* AcAg2Ge2 (I4/mmm): DFT (r2SCAN) states at Fermi level with spin-orbit coupling 0.25 per eV per atom
* BaSrNi4V4O16 (I-4c2): r2SCAN+U shifted to the HSE06 gap onset of direct absorption at 1 per μm 4.39 eV, theoretical onset above band gap 0.06 eV, onset of direct absorption at 10 per μm 4.50 eV, direct absorption at 589 nm 0.00 per μm, efficiency of an ideal solar cell 0.5 μm thick by direct absorption 0.0 %
* TiPdGe deposited on Si(110): DFT (r2SCAN) interface energy 0.55 J/m²
* Cmcm NiB(111) on I41/a SrAu2O4(100): r2SCAN+rVV10 with HSE06 band edges (remark: this method failed a lab check: a barrier's change between two metals on one substrate) electron barrier 1.58 eV, hole barrier 1.54 eV
* Ca2Pt7AlP3 (I-4m2): DFT (r2SCAN) reflectance (450 nm) 49 %, reflectance (550 nm) 52 %, reflectance (633 nm) 56 %, reflectance (650 nm) 56 %
* Ni5GeB (P4/mmm): DFT (r2SCAN) resistivity times mean free path along worst axis 11.9 ×10⁻¹⁶ Ω m², spin polarisation of current -12 %
* Rb2ScInBr6 (R-3): r2SCAN+rVV10 quadrupole coupling size (Sc) 1.41 MHz, highest NQR line (Sc) 0.302 MHz, field gradient Vzz (In) 2.34 ×10²¹ V/m², field gradient's asymmetry (In) 0.00, quadrupole coupling size (In) 43.8 MHz, highest NQR line (In) 7.29 MHz
* CsKPdS2 (Imm2): r2SCAN + spin-orbit coupling valence spin splitting 0.00 meV, valence spin splitting coefficient α 0.10 eV Å, conduction spin splitting 14 meV
* Ta2V3Fe (R-3m): r2SCAN + spin-orbit coupling orbital moments (spins along c, Fe) 0.057 μB, orbital moments (spins along a, Ta) 0.003 μB
* LiCa2C3H (P4/mbm), Al on C's site, site 4g at 0.36 0.86 0, in the growth that favours it most: r2SCAN with HSE06 band edges formation energy with Fermi level at valence band top (charge -1) 4.54 eV
* alpha-germanium telluride (R3m), rhenium substituting for germanium, in the growth that favours it most: r2SCAN+rVV10 with HSE06 band edges formation energy with Fermi level in mid gap 2.98 eV
* ScHf2Pd4Si4 (Immm): DFT (r2SCAN) resistivity times mean free path along worst axis 36.5 ×10⁻¹⁶ Ω m²
* Ag2ZnScF7(013) surface (Imm2): DFT (r2SCAN) surface energy 0.53 J/m2
* Y3BiO7 (P-1), zirconium substituting for yttrium, site 2i at 0.46 0.99 0.25, in equilibrium with the phases into which the crystal would decompose: r2SCAN with HSE06 band edges formation energy with Fermi level at valence band top (charge +1) -1.56 eV
* CsTh2As2P (P-3m1): r2SCAN+rVV10 shear modulus 28 GPa, Young's modulus 71 GPa
* gallium tantalate (GaTaO4) (Pnc2): hybrid DFT (HSE06) electronic permittivity 4.42, refractive index 2.10, birefringence 0.086, reflectance below the gap 0.126, electronic polarisability 8.12 Å³ per formula unit